Task: estimate the GGA-PBEsol result for In2K2O2STe (Pmm2).
Answer: volume of the unit cell 209.8 Å³ and number of formula units Z 1

Q: What does GGA-PBEsol give for N2TiZr (P-6m2)?
A: The volume of the unit cell is 43.39 Å³ and the number of formula units Z is 1.

Task: estimate the r²SCAN+rVV10 result for Hg3Te4Tl2 (C2/c).
Answer: volume of the unit cell (Z = 4) 1165 Å³ and volume per atom 32.36 Å³

Q: What does GGA-PBEsol give for CsNaPbF6 (P312)?
A: The volume of the unit cell is 192.4 Å³ and the number of atoms in the cell is 9.

Q: What does GGA-PBEsol give for CaIn4Ir (Pmma)?
A: The volume of the unit cell is 272.2 Å³ and the number of formula units Z is 2.

Task: estimate the r²SCAN+rVV10 result for BeKPt2 (R-3m).
Answer: volume of the unit cell (hexagonal axes) 278.2 Å³ and number of atoms in the cell 12

Q: What does r²SCAN+rVV10 give for Y2TcRuI (P63mc)?
A: The volume of the unit cell is 252.6 Å³ and the number of formula units Z is 2.

Q: What does AM05 give for tetragonal SrC2 (I4/mmm)?
A: The volume of the unit cell (6 atoms) is 112.8 Å³.

Q: What does GGA-PBEsol give for AsF4K (C2)?
A: The volume of the unit cell is 204.8 Å³ and the number of formula units Z is 2.

Q: What does r²SCAN give for LaPrZr2O7 (Imma)?
A: The volume of the unit cell is 627.9 Å³ and the number of formula units Z is 4.

Q: What does GGA-PBEsol give for Ti2MoCo2IrSi3 (Pm)?
A: The volume of the unit cell (Z = 1) is 117.5 Å³.

Task: estimate the r²SCAN result for GeIn2N4Zn (I-42m).
Answer: volume of the unit cell (16 atoms) 214.1 Å³

Task: estimate the GGA-PBE result for Lu2O3 (Pmma).
Answer: volume of the unit cell (Z = 2) 143.4 Å³ and volume per atom 14.34 Å³

Q: What does r²SCAN give for MoIr3 (Pmmn)?
A: The volume of the unit cell (8 atoms) is 115.4 Å³.

Q: What does r²SCAN give for Cs2LiGaF6 (P-3m1)?
A: The volume of the unit cell is 169.7 Å³ and the number of formula units Z is 1.

Task: estimate the r²SCAN result for GeS4Tl4 (Cc).
Answer: volume of the unit cell (Z = 4) 1035 Å³ and volume per atom 28.74 Å³